DFT results

Ti$_{5}$Fe$_{4}$Pt (P4/mmm, tetragonal) was studied in r2SCAN, where its titanium 3d occupation number per atom equals 2.9, its occupied Ti 3d band centre relative to E$_{F}$ equals -2.12 eV, its iron 3d occupation number per atom equals 6.9, its occupied Fe 3d band centre relative to E$_{F}$ equals -2.10 eV, its platinum 5d occupation number per atom equals 8.9 and its occupied Pt 5d band centre relative to E$_{F}$ equals -4.47 eV. NbPtSe4 (Cm) was studied in r2SCAN+rVV10, where its platinum 5d occupation number per atom equals 8.5, its occupied Pt 5d band centre relative to E$_{F}$ equals -4.83 eV, its niobium 4d occupation number per atom equals 4.0, its selenium 4p occupation number per atom equals 4.3 and its occupied Se 4p band centre relative to E$_{F}$ equals -3.83 eV.